{"compound": "Ca₂LaBr₆", "space_group": "P2₁/m", "method": "r²SCAN+rVV10", "remark": "the magnetic order is undecided", "maximum atomic magnetic moment μ_max [Bohr magnetons]": 0.38, "magnetization [T]": 0.00, "energy of the lowest non-ferromagnetic order relative to the ferromagnetic state [meV per magnetic atom]": -1}
{"compound": "Ba8Co8O23", "space_group": "Cm", "method": "r²SCAN+U", "remark": "the magnetic order is undecided", "maximum atomic magnetic moment μ_max [Bohr magnetons]": 2.89, "magnetization [T]": 0.00, "energy of the lowest non-ferromagnetic order relative to the ferromagnetic state [meV per magnetic atom]": -1}